First-principles data

According to r²SCAN, a ZrHfN(100) slab (No. 31) (6.5 Å slab) (remark: doubtful: it includes the strain energy of another functional's geometry) has a γ_surf of 2.45 J m-2.